First-principles data

Formula	Space group	Functional	Remark	Highest Γ-point phonon frequency [1/cm]
Pd2CuIn	P4/mmm, No. 123	r²SCAN	without LO-TO splitting	205
Ca2Au3Ga	Pmm2	GGA-PBEsol	without LO-TO splitting	207